ZrAuGa intermetallic [P-6m2] / DFT-r2SCAN / volume of the conventional unit cell (Z = 2): 111.1 Å³
Hg5Zn7S12 (mercury zinc sulfide) [P21] / r²SCANh / conventional cell volume: 1053 Å³ / number of formula units Z: 2 / volume per atom: 21.93 Å³
GeTaS4 [Imm2] / r²SCAN+rVV10 / cell volume (Z = 24): 3067 Å³
manganese phosphorus triselenide [R-3] / revPBE (remark: it relaxed far from the starting structure) / cell volume V (hexagonal axes, 30 atoms): 1035 Å³
YAu5 intermetallic [P4/mmm] / DFT-HSE06 / conventional cell volume: 116.2 Å³ / number of formula units Z: 1 / volume per atom: 19.37 Å³
Heusler MnCo2Ge / DFT-r2SCAN / volume of the conventional unit cell: 183.8 Å³ / number of atoms in the cell: 16 / volume per atom: 11.49 Å³
Pt5Cd intermetallic [Cmmm] / SevenNet-0 (machine-learned potential) / unit cell volume: 197.4 Å³ / number of atoms in the cell: 12
CdSnO3 [C2/m] / DFT-PBEsol / unit cell volume: 279.3 Å³ / number of formula units Z: 4
thortveitite-type magnesium pyroarsenate [C2/m] / r²SCAN+rVV10 / unit cell volume (22 atoms): 257.1 Å³ / volume per atom: 11.68 Å³
lead hafnate [R3m] / DFT (LDA) / cell volume V (hexagonal axes): 204.4 Å³ / number of atoms in the cell: 15 / volume per atom: 13.62 Å³
anti-K2NiF4-type Bi2Ba4O / r²SCAN+rVV10 / cell volume: 516.0 Å³ / number of atoms in the cell: 14
AlInPSb [P3m1] / SevenNet-0 (machine-learned potential) / unit cell volume: 113.9 Å³ / number of formula units Z: 1
KScPb2O6 (potassium scandium lead oxide) [Amm2] / DFT-r2SCAN / unit cell volume: 305.7 Å³ / number of formula units Z: 2
lithium iodide [Fm-3m] / r²SCAN+D3 / unit-cell volume: 210.6 Å³ / number of formula units Z: 4 / volume per atom: 26.32 Å³
Sr2CaAl3 intermetallic [P4/mmm] / SevenNet-0 (machine-learned potential) / volume of the conventional unit cell (6 atoms): 176.9 Å³
Li7Ag2Bi3 [Imm2] / DFT-r2SCAN / unit cell volume: 462.5 Å³ / number of atoms in the cell: 24
Ag3GeF8 [C222] / DFT-r2SCAN / conventional cell volume (24 atoms): 403.0 Å³
B2NP [P-6m2] / r²SCAN+rVV10 / unit-cell volume: 49.52 Å³ / number of formula units Z: 1
Sr4AsBiO [I4mm] / SevenNet-l3i5 (machine-learned potential) / conventional cell volume: 429.5 Å³ / number of atoms in the cell: 14
NaAu4Bi2 intermetallic [R-3m] / MACE-MPA-0 (machine-learned potential) / cell volume V (hexagonal axes, 21 atoms): 485.1 Å³
Cs2NH2I [Pnna] / DFT-HSE06 / cell volume: 803.5 Å³ / number of atoms in the cell: 24
Zn3SSeTe [P3m1] / Stillinger-Weber (force field) / cell volume V (12 atoms): 285.7 Å³
Mg2NiAg [Fm-3m] / DFT-PBEsol / volume of the conventional unit cell (16 atoms): 250.7 Å³
In2Y2SeS5 [P1] / DFT-r2SCAN / unit cell volume: 245.4 Å³ / number of formula units Z: 1